| formula | space group | system | theory | remark | result |
|---|---|---|---|---|---|
| U₄RhGa₁₂ | Im3̄m, #229 | - | DFT-r2SCAN | - | shear modulus 73.3 GPa; Young's modulus 176 GPa; Poisson ratio 0.20; density 9.90 g/cm³; hydrostatic bulk modulus 99.1 GPa; universal anisotropy index 0.04 |
| NaC₂Se₂ | C2/m, #12 | - | DFT-r2SCAN | - | lowest optical phonon at the zone centre (negative if imaginary) 43.63 cm⁻¹; mean electronic relative permittivity 5.313; long-wavelength refractive index (mean over directions) 2.305 |
| Sc₂AsSe | P4/mmm, #123 | - | DFT-r2SCAN | - | electrons per atom (filled shells, Se 4p) 4.7; band centre from the Fermi level (filled shells, Se 4p) -5.18 eV |
| Ba₂Ag₇Ga₂ | C2/m, #12 | - | DFT-r2SCAN | - | resistivity times mean free path along worst axis 29.1 ×10⁻¹⁶ Ω m² |
| W₂Be₃Si | Cmcm, #63 | - | DFT-r2SCAN | - | net moment 0.0 μB per atom |
| Sr₂HgI₄ | R3̄m, #166 | - | r2SCAN+rVV10 | - | energy above hull 76 meV/atom; cohesive energy 3.08 eV/atom; density 4.65 g/cm³; formation energy with spin-orbit coupling -1.562 eV/atom |
| Nd₃NSe₃ | Pnma, #62 | - | r2SCAN+rVV10 | 4f levels left out | calculated band gap 1.3 eV |
| LiSbS | C2/m, #12 | at 3 gigapascals | DFT-HSE06 | doubtful | calculated smallest direct gap 0.679 eV |
| orthorhombic Mg₂SiO₄(100)/tetragonal HfSiO₄(110) heterointerface | - | - | r2SCAN+rVV10 with HSE06 band edges | - | valence offset (film less substrate) 2.76 eV; conduction offset (film less substrate) 2.25 eV |
| TiMnFe₄ | F4̄3m, #216 | shear strain of +1.12% between the [001] and [110] directions | DFT-PBEsol | - | net moment 1.6 μB per atom |
| K₂YBiS₄ | P2/m, #10 | +2.25% [100] uniaxial strain | DFT-HSE06 | - | lowest optical phonon at the zone centre (negative if imaginary) 47.87 cm⁻¹ |
| Cs4Cu2PSb | Amm2 | - | evGW@r2SCAN | - | calculated smallest direct gap 2.249 eV |